Calculated properties

Li2Ga (Cmcm)
functional: PET-OMAD-S (machine-learned potential)
unit-cell volume: 179.5 Å³
number of formula units Z: 4

sodium hexafluoroarsenate(V) (NaAsF6) (R-3)
functional: GGA-PBEsol
unit cell volume (hexagonal axes): 304.9 Å³
number of atoms in the cell: 24
volume per atom: 12.70 Å³

Heusler VFe2Al
functional: GGA-PBE
volume of the conventional unit cell: 187.0 Å³
number of formula units Z: 4
volume per atom: 11.69 Å³

TaAuCu (P-6m2)
functional: r2SCAN meta-GGA
unit cell volume: 46.06 Å³
number of atoms in the cell: 3
volume per atom: 15.35 Å³

Tl2Cr3O12 (R-3)
functional: r2SCAN+U
volume of the unit cell (hexagonal axes): 1754 Å³
number of atoms in the cell: 102
volume per atom: 17.20 Å³

TaH3As2O9 (C2)
functional: r2SCAN meta-GGA
volume of the unit cell (Z = 4): 687.0 Å³
volume per atom: 11.45 Å³

RhCu2 (P-3m1)
functional: GGA-PBEsol
cell volume: 36.74 Å³
number of formula units Z: 1

LaCoIrAsP (C222)
functional: HSE06 hybrid DFT
conventional cell volume (Z = 4): 350.3 Å³

ScInS2 (P6_3/mmc)
functional: r2SCAN meta-GGA
conventional cell volume (Z = 2): 180.2 Å³

Ba2LaMn2O7 (I4/mmm)
functional: PBE+U
volume of the unit cell: 332.6 Å³
number of atoms in the cell: 24

bismuth antimonide (BiSb) (P6_3mc)
functional: PET-OMat-S (machine-learned potential)
volume of the unit cell (Z = 2): 165.4 Å³
volume per atom: 41.36 Å³

tungsten silicide (WSi2) (Fddd)
functional: TM
cell volume V (Z = 8): 318.5 Å³

BaSrHf2O6 (P4/mmm)
functional: AM05
volume of the conventional unit cell (10 atoms): 141.0 Å³

Cd5Mn2Fe8Ga6S28 (I-42m)
functional: r2SCAN meta-GGA
unit cell volume (Z = 2): 2156 Å³
volume per atom: 22.00 Å³

Sr3Br5Cl (P2/m)
functional: r2SCAN+rVV10
volume of the conventional unit cell (Z = 2): 657.4 Å³

CaLaAgAu (F-43m)
functional: r2SCAN meta-GGA
cell volume V: 410.2 Å³
number of formula units Z: 4
volume per atom: 25.64 Å³

SrGa2Br5Cl (P2_12_12_1)
functional: r2SCAN+rVV10
unit cell volume (36 atoms): 1061 Å³

Ga3C (P-1)
functional: r2SCAN meta-GGA
cell volume (64 atoms): 1138 Å³
volume per atom: 17.78 Å³

CdAlGeAs3 (C2)
functional: r2SCAN+rVV10
unit-cell volume (144 atoms): 3472 Å³

MgCd3SeTe3 (Amm2)
functional: DFT-LDA
volume of the unit cell: 499.1 Å³
number of formula units Z: 2

Sc3HfGeSi7 (Pmm2)
functional: r2SCAN meta-GGA
conventional cell volume (12 atoms): 202.0 Å³

Na2TaNbO6 (Fm-3m)
functional: GGA-PBEsol
unit cell volume: 491.5 Å³
number of atoms in the cell: 40

Cu2HgSiSe4 (I-42m)
functional: HISS
volume of the unit cell (Z = 2): 359.8 Å³

Sc3Ru4Sn (Im-3m)
functional: r2SCAN meta-GGA
cell volume V: 259.0 Å³
number of formula units Z: 2